{"compound": "La4CuGe8", "space_group": "Pmm2, no. 25", "method": "r²SCAN", "nearest-neighbour bond length d(Cu–Ge) [Å]": 2.43, "Ge–Ge nearest-neighbor distance [Å]": 2.51, "nearest-neighbour bond length d(La–Ge) [Å]": 3.13}
{"compound": "Mg8Pt2Cu", "space_group": "C2/m, no. 12", "method": "r²SCAN", "nearest-neighbour bond length d(Mg–Pt) [Å]": 2.66, "nearest-neighbour bond length d(Mg–Cu) [Å]": 2.69}
{"compound": "Cs2S5 (dicesium pentasulfide)", "space_group": "P2_12_12_1, no. 19", "method": "r2SCAN+rVV10", "S–S nearest-neighbor distance [Å]": 2.04, "nearest-neighbour bond length d(Cs–S) [Å]": 3.42}
{"compound": "RbK2Tl3Cl6", "space_group": "C2/m, no. 12", "method": "r2SCAN+rVV10", "nearest-neighbour bond length d(K–Cl) [Å]": 3.10, "nearest-neighbour bond length d(Tl–Cl) [Å]": 3.12, "nearest-neighbour bond length d(Rb–Cl) [Å]": 3.20}
{"compound": "Sc8Fe2Pt", "space_group": "C2/m, no. 12", "method": "r²SCAN", "nearest-neighbour bond length d(Sc–Pt) [Å]": 2.64, "nearest-neighbour bond length d(Sc–Fe) [Å]": 2.65}
{"compound": "Mg2AgAu3", "space_group": "P4/mmm, no. 123", "method": "r²SCAN", "nearest-neighbour bond length d(Mg–Au) [Å]": 2.78, "nearest-neighbour bond length d(Ag–Au) [Å]": 2.87}
{"compound": "C7H4Ag2O6S", "space_group": "C2/c", "method": "r2SCAN+rVV10", "nearest-neighbour bond length d(H–O) [Å]": 0.99, "nearest-neighbour bond length d(H–C) [Å]": 1.08, "nearest-neighbour bond length d(C–O) [Å]": 1.25, "C–C nearest-neighbor distance [Å]": 1.38, "nearest-neighbour bond length d(O–S) [Å]": 1.46, "nearest-neighbour bond length d(Ag–O) [Å]": 2.19}
{"compound": "Ca3Co2Cu2As4", "space_group": "P-3m1", "method": "r²SCAN", "nearest-neighbour bond length d(Cu–As) [Å]": 2.35, "nearest-neighbour bond length d(Co–As) [Å]": 2.36, "nearest-neighbour bond length d(Ca–As) [Å]": 2.96}
{"compound": "NaCd2GaF8", "space_group": "Cmmm, no. 65", "method": "r²SCAN", "nearest-neighbour bond length d(Ga–F) [Å]": 1.88, "nearest-neighbour bond length d(Na–F) [Å]": 2.14, "nearest-neighbour bond length d(Cd–F) [Å]": 2.18}
{"compound": "Na3DyBi2Se6", "space_group": "C2/m", "method": "r2SCAN+rVV10", "nearest-neighbour bond length d(Dy–Se) [Å]": 2.87, "nearest-neighbour bond length d(Bi–Se) [Å]": 2.93, "nearest-neighbour bond length d(Na–Se) [Å]": 2.99}
{"compound": "ZrPtSi", "space_group": "Pnma, no. 62", "method": "r²SCAN", "nearest-neighbour bond length d(Pt–Si) [Å]": 2.48, "nearest-neighbour bond length d(Zr–Si) [Å]": 2.77}
{"compound": "CsCaHgCl5", "space_group": "C2/c", "method": "r2SCAN+rVV10", "nearest-neighbour bond length d(Hg–Cl) [Å]": 2.51, "nearest-neighbour bond length d(Ca–Cl) [Å]": 2.63, "nearest-neighbour bond length d(Cs–Cl) [Å]": 3.37}